First-principles data

SrRhAgGe (P4/nmm) by DFT (r2SCAN) => interband ε2 (3 eV) 8.4, interband ε2 (5 eV) 4.4
BiPoCl (No. 156) by r2SCAN+rVV10 => mean Bader basin volume (Bi) 27.4 Å³, mean Bader basin volume (Po) 41.7 Å³, mean Bader basin volume (Cl) 31.5 Å³
Y2CoNiO6 (No. 148), neutral Co-on-Y antisite defect, 40-atom supercell by AK13 (remark: doubtful: the moment doesn't fit the electron count, so bands are partly filled on this k-mesh) => net spin moment of the cell 14.91 μB, largest spin moment on one atom 2.775 μB
wurtz-stannite Cu2CdSnS4, Cd-on-Cu antisite defect by r2SCAN with HSE06 band edges => transition level above valence band (+1/0) 1.12 eV, transition level below conduction band (+1/0) 0.01 eV